In₃P₂Sb (space group P3m1, no. 156) / PBEsol / volume of the conventional unit cell: 169.8 Å³ / number of formula units Z: 1
MnPb₈O (space group P4/nmm, no. 129) / r2SCAN / volume of the conventional unit cell: 558.4 Å³ / number of formula units Z: 2
NaCu₂S₂ (space group P3̄m1, no. 164) / r2SCAN / volume of the conventional unit cell (5 atoms): 84.85 Å³
HfTa3Pt4Si4 (space group Pm) / HSE06 / volume of the conventional unit cell: 182.6 Å³ / number of atoms in the cell: 12